First-principles data

Formula  Space group  System  Method  Remark  Result
CrVS4  P-6m2  -  r2SCAN+rVV10 shifted to the HSE06 gap  -  n(0) 3.87; high-frequency relative permittivity 14.9; index of refraction at 589 nm 3.82; birefringence Δn at long wavelengths 1.171; double refraction for 589 nm light 0.886; E$_{onset}$ (direct absorption, α = 1/μm) 1.05 eV
intermetallic Er$_3$Rh$_2$In$_3$  P$\bar{6}$2m  (20$\bar{2}$1) surface plane  DFT (r2SCAN)  -  surface energy γ 1.2 J/m^2
mercury beryllium selenide HgBeSe$_2$  I$\bar{4}$2d  Al$_{\mathrm{Be}}$ defect  hybrid DFT (HSE06)  -  (0/+) charge transition level above the VBM 1.86 eV; (0/+) charge transition level below the CBM 0.00 eV
CsRbRuCl$_4$Br$_2$  I$\bar{4}$m2  -  DFT (PBEsol)  -  net spin moment 0.2 μB per atom
La3Mn2Sb3O14  R-3m  -  r2SCAN+U  -  m*$_{DOS}$ (electrons) 0.29 m₀; effective DOS N$_c$ (T = 300 K) 3.9e+18 cm⁻³; energy offset of the next same-spin conduction band 1.66 eV; energy separation to the opposite-spin conduction band minimum 0.07 eV; effective mass (holes) 7.2 m₀; m$_h$* (DOS) 8.1 m₀
hafnium titanium indium nitride Hf$_2$Ti$_4$In$_3$N$_3$  C2/c  -  DFT (r2SCAN)  -  principal EFG component V$_{zz}$ at the Hf site 8.03 ×10²¹ V/m²; hafnium electric field gradient (EFG) asymmetry parameter 0.07; Hf NQCC (absolute value) 654 MHz; highest Hf NQR frequency 140 MHz
sodium arsenide NaAs  P2$_1$/c  -  r2SCAN shifted to the HSE06 gap  -  computed absorption onset relative to the band gap 0.07 eV; E$_{onset}$ (direct absorption, α = 10/μm) 1.78 eV; 589 nm absorption coefficient due to k-conserving transitions 17 per μm; photovoltaic efficiency limit of a 0.5 μm film from direct optical transitions 30.1 %
EuRe2O8  P-3m1  -  r2SCAN+rVV10  -  principal EFG component V$_{zz}$ at the Eu site 10.2 ×10²¹ V/m²; europium electric field gradient (EFG) asymmetry parameter 0.00; Eu NQCC (absolute value) 222 MHz; highest Eu NQR frequency 66.7 MHz; principal EFG component V$_{zz}$ at the Re site 12.6 ×10²¹ V/m²; rhenium electric field gradient (EFG) asymmetry parameter 0.00
HfTaMn2  P4/mmm  -  DFT (LDA)  -  density of states within about 0.4 eV of the Fermi energy 0.876 states/eV per atom; largest local spin magnetic moment μ$_{spin}$ 0.000 Bohr magnetons
lanthanum iridium chloride La$_4$Ir$_2$Cl  R$\bar{3}$m  (0001) surface plane  RPBE  -  RPBE molecular adsorption energy of N$_2$ -0.19 eV
intermetallic MgScAl$_6$  P4/mmm  -1% biaxial strain in the (001) plane  DFT (r2SCAN)  -  density of states within about 0.2 eV of the Fermi energy 0.339 states/eV per atom; strain energy per atom 2.077 meV per atom; average in-plane normal stress (+ tensile, − compressive) -1.991 GPa
hafnium ruthenium telluride HfRuTe  F$\bar{4}$3m  -  hybrid DFT (HSE06)  -  computed smallest direct gap 0.787 eV
silver cadmium aluminum telluride AgCd$_2$AlTe$_4$  I$\bar{4}$2m  +1.5% biaxial strain in the (001) plane  PET-OMAD-S (machine-learned potential)  -  strain energy per atom 1.913 meV per atom; average in-plane normal stress (+ tensile, − compressive) 0.613 GPa
rhombohedral PdCoO$_2$(01$\bar{1}$2)/monoclinic HfO$_2$(11$\bar{1}$) stack  -  -  r2SCAN+rVV10 with HSE06 band edges  this method failed a lab check: a barrier's change between two metals on one substrate  electron injection barrier 2.74 eV; hole injection barrier 2.92 eV
intermetallic Ba$_2$SrAu$_3$  P$\bar{3}$m1  -  DFT (r2SCAN)  -  ΔE$_f$ -0.8 eV/atom
platinum tin silicide PtSnSi  R$\bar{3}$m  -  DFT (r2SCAN)  -  nearest-neighbour bond length d(Pt–Si) 2.42 Å; nearest-neighbour bond length d(Pt–Sn) 2.80 Å
yttrium cobalt iridium boride YCoIrB$_2$  I$\bar{4}$m2  -  DFT (r2SCAN)  -  average interband contribution to Im(ε) in the 800–2500 nm range 20
rubidium silver sulfide RbAgS$_4$  P2$_1$2$_1$2$_1$  -  r2SCAN+rVV10  -  NN S–S separation 2.05 Å; nearest-neighbour bond length d(Ag–S) 2.51 Å; nearest-neighbour bond length d(Rb–S) 3.33 Å
lanthanum lead carbide La$_5$Pb$_3$C  P6$_3$/mcm  -  DFT (r2SCAN)  -  computed band gap 0.0 eV
intermetallic Sc$_3$In  Pm$\bar{3}$m  -  hybrid DFT (HSE06)  -  density of states within about 0.2 eV of the Fermi energy 1.401 states/eV per atom; avg. Fermi velocity v$_F$ 2.685 10⁵ m/s; G$_H$ 27.38 GPa; Young's modulus (Voigt–Reuss–Hill average) 72.13 GPa; c$_{11}$ 87.57 GPa; c$_{12}$ 54.92 GPa
CaVP$_2$O$_7$  P$\bar{1}$  -  r2SCAN+U  -  principal EFG component V$_{zz}$ at the Ca site 3.31 ×10²¹ V/m²; calcium electric field gradient (EFG) asymmetry parameter 0.45; Ca NQCC (absolute value) 3.26 MHz; highest Ca NQR frequency 0.684 MHz; principal EFG component V$_{zz}$ at the V site -0.96 ×10²¹ V/m²; vanadium electric field gradient (EFG) asymmetry parameter 0.42
La2ZnSb4  P-4m2  -  r2SCAN+rVV10  -  Drude plasma frequency 4.43 eV; rms electron group velocity at E$_F$ 7.67 ×10⁵ m/s; resistivity–mean free path product (ρλ) 23.0 ×10⁻¹⁶ Ω m²; plasma frequency along the direction where it is lowest 1.76 eV; largest principal value of ω$_p$ 5.28 eV; ρλ along the most favorable axis 17.4 ×10⁻¹⁶ Ω m²
intermetallic Zr$_{13}$Bi$_3$  Amm2  -  DFT (r2SCAN)  -  per-atom electron population of the occupied Zr(4d) states 3.1; Zr 4d-band center vs. E$_F$ (occupied states) -1.38 eV; per-atom electron population of the occupied Bi(6s) states 1.6; Bi 6s-band center vs. E$_F$ (occupied states) -11.66 eV; per-atom electron population of the occupied Bi(6p) states 3.6; Bi 6p-band center vs. E$_F$ (occupied states) -3.49 eV
intermetallic Ca$_4$RhIn  C2/c  -  DFT (r2SCAN)  -  reflectivity for light of wavelength 450 nm 47 %; reflectivity for light of wavelength 550 nm 55 %; reflectivity for light of wavelength 633 nm 61 %; reflectivity for light of wavelength 650 nm 62 %